hexagonal Ag2 Al1 (P-62m, No. 189) by r2SCAN → formation energy per atom -0.1 eV per atom
HgCd7S6Se2 (P3m1) by SCAN → formation energy per atom -0.7 eV per atom
monoclinic Ge2 S3 Se1 (Cm, No. 8) by r²SCAN+rVV10 → formation energy per atom -0.3 eV per atom
Pd2CuSn (Fm-3m) by r2SCAN → formation energy per atom -0.4 eV per atom
Y8Pd24Al (Pm-3m) by r2SCAN → formation energy per atom -0.9 eV per atom
monoclinic Nb1 O5 W1 (C2/c, No. 15) by r²SCAN+U → formation energy per atom -2.5 eV per atom
monoclinic Mg2 O4 V1 (Cm, No. 8) by r2SCAN → formation energy per atom -2.8 eV per atom
orthorhombic Al20 P15 Si4 (Pmma, No. 51) by PBEsol → formation energy per atom -0.4 eV per atom
rhombohedral Al1 Ga1 In2 Se6 (R3m, No. 160), 1 + 1 superlattice by SevenNet-l3i5+D3(BJ) (machine-learned potential) → formation energy per atom -0.6 eV per atom
orthorhombic B20 Na3 (Cmmm, No. 65) by r2SCAN → formation energy per atom -0.1 eV per atom
GePN3 (Cc) by HSE06 → formation energy per atom -0.2 eV per atom
TiS (P-6m2) by r2SCAN → formation energy per atom -1.7 eV per atom; vs experiment: TiS (P63/mmc): formation enthalpy -65 kcal/mol (298 K)
Na2LiInI6 (R3) by r²SCAN+rVV10 → formation energy per atom -1.1 eV per atom
PtAl7 (Fm-3m) by vdW-DF3-opt1 → formation energy per atom -0.2 eV per atom
tetragonal Ni1 Pt2 Sc1 (P4/mmm, No. 123) by r2SCAN → formation energy per atom -0.9 eV per atom
monoclinic Mo1 O6 Pa1 Pb2 (C2/m, No. 12) by r²SCAN+U → formation energy per atom -2.4 eV per atom